Calculated properties

Task: estimate the r²SCAN with HSE06 band edges result for the S$_\text{B}$ defect in SrB$_{2}$S$_{4}$ (No. 14) (atomic position 4e: 0.27, 0.73, 0.82) (remark: further charges may be stable).
Answer: number of unpaired electrons in the +3 charge state 0.00, number of unpaired electrons in the +2 charge state 1, number of unpaired electrons in the +1 charge state 0.00, number of unpaired electrons in the 0 charge state 1, number of unpaired electrons in the -1 charge state 0.00 and number of unpaired electrons in the -3 charge state 0.00

Task: estimate the HSE result for samarium erbium chromium oxide (SmErCr$_{2}$O$_{8}$) (No. 22) (remark: 4f levels left out).
Answer: calculated smallest valence-to-conduction band separation at the same k-point 2.30 eV